[DFT (r2SCAN)] Cm2Ti2O5S2 (I4/mmm, tetragonal): Cm 6d electron count per atom (filled states) = 1.6, centroid of the occupied Cm 6d PDOS (VBM set to zero) = -3.93 eV, Cm 5f electron count per atom (filled states) = 7.1, centroid of the occupied Cm 5f PDOS (VBM set to zero) = -1.80 eV, occupation n_3d per Ti atom = 2.0, centroid of the occupied Ti 3d PDOS (E_VBM = 0) = -4.84 eV
[r²SCAN+rVV10] ScLi2RbSb2 (P-3m1, trigonal): occupation n_5p per Sb atom = 4.5, centroid of the occupied Sb 5p PDOS (E_VBM = 0) = -2.11 eV
[r²SCAN+rVV10] UYTl2S4 (P2/m, monoclinic): occupation n_6s per Tl atom = 1.9, centroid of the occupied Tl 6s PDOS (E_VBM = 0) = -6.02 eV, occupation n_6p per Tl atom = 0.9, occupation n_4d per Y atom = 1.8, occupation n_6d per U atom = 2.1, occupation n_5f per U atom = 3.1
[DFT (r2SCAN)] Ir2CeSi (I41/amd, tetragonal): occupation n_5d per Ce atom = 2.2, occupied Ce 5d band center relative to the Fermi level = -3.05 eV, occupation n_4f per Ce atom = 1.1, occupied Ce 4f band center relative to the Fermi level = -0.64 eV, occupation n_5d per Ir atom = 8.0, occupied Ir 5d band center relative to the Fermi level = -3.15 eV
[DFT (r2SCAN)] Pd2YBa3O9 (P63/mmc, hexagonal): occupation n_5p per Ba atom = 5.9, occupied Ba 5p band center relative to the Fermi level = -11.00 eV, occupation n_4d per Y atom = 1.4, occupied Y 4d band center relative to the Fermi level = -2.70 eV, occupation n_4d per Pd atom = 7.7, occupied Pd 4d band center relative to the Fermi level = -4.07 eV
[r²SCAN+rVV10] C8H24O12Si8 (R-3, rhombohedral): occupation n_1s per H atom = 0.8, centroid of the occupied H 1s PDOS (E_VBM = 0) = -4.86 eV, occupation n_3p per Si atom = 1.1, centroid of the occupied Si 3p PDOS (E_VBM = 0) = -4.39 eV, occupation n_2p per C atom = 3.7, centroid of the occupied C 2p PDOS (E_VBM = 0) = -2.42 eV
[r²SCAN+rVV10] C20H20MnN6O10 (P-1, triclinic): occupation n_2p per N atom = 3.0, centroid of the occupied N 2p PDOS (E_VBM = 0) = -7.25 eV, occupation n_1s per H atom = 0.6, centroid of the occupied H 1s PDOS (E_VBM = 0) = -7.99 eV
[DFT (r2SCAN)] Sn5Pt2Ca5 (C2/m, monoclinic): occupation n_5d per Pt atom = 9.2, occupied Pt 5d band center relative to the Fermi level = -3.05 eV, occupation n_5s per Sn atom = 1.6, occupied Sn 5s band center relative to the Fermi level = -7.17 eV, occupation n_5p per Sn atom = 3.4, occupied Sn 5p band center relative to the Fermi level = -2.12 eV